{"formula": "Föppl-structure LiO", "xc": "PET-OMAD-S+D3(BJ) (machine-learned potential)", "conventional cell volume (8 atoms) [Å³]": 61.08}
{"formula": "LaPO4", "sg": "No. 88", "xc": "vdW-DF-cx", "unit-cell volume [Å³]": 294.5, "number of formula units Z": 4}
{"formula": "EuTa2O6", "sg": "Pnma", "xc": "r2SCAN", "conventional cell volume [Å³]": 466.9, "number of formula units Z": 4, "volume per atom [Å³]": 12.97}
{"formula": "MgCaZn3Te5", "sg": "No. 44", "xc": "SevenNet-l3i5 (machine-learned potential)", "unit-cell volume (Z = 2) [Å³]": 664.3}